Simulation summary

r²SCAN+rVV10 predicts that the (2 0 1) surface of Bi2O2(BO3) (Cmc21) has a specific surface energy of 0.70 J/m². PET-OMAD-S (machine-learned potential) predicts that a (0 0 1)-oriented Sc3Mo4 surface (I4/mmm) (12.6 Å film) has a specific surface energy of 0.73 J/m². r2SCAN gives a (1 1 1)-oriented Ir5Sn7 surface (I4mm) a specific surface energy of 1.17 J/m². vdW-DF3-opt1 gives a (1 0 0)-oriented Ba3Au4 surface (Immm) (10.9 Å film) (remark: doubtful: it includes the strain energy of another functional's geometry) a specific surface energy of 0.77 J/m². r2SCAN predicts that a (1 0 0)-oriented YZn2Ga2 surface (P4/nmm) (4.1 Å film) has a specific surface energy of 1.16 J/m². r2SCAN predicts that the (10-10) surface of TaV2B6 (P6/mmm) (ending in VB2 over TaB2) has a specific surface energy of 2.97 J/m². r2SCAN gives the (001) surface of Y2Co2Cu (Immm) (ending in Y over Co2Cu) a specific surface energy of 1.15 J/m². r²SCAN+rVV10 gives a (1 1 0)-oriented strontium triarsenide surface (C2/m) (top layer As, then Sr) a specific surface energy of 0.86 J/m².